Compound	Symmetry	Functional	VB spin splitting [meV]	Coefficient α of the SOC-induced valence-band spin splitting [eV Å]	Magnitude of the conduction-band spin splitting [meV]	k-linear conduction-band spin-splitting coefficient [eV Å]
Rb2AgAlSb2	Ibam, No. 72	r²SCAN + spin-orbit coupling	0.00	0.00	0.00	0.00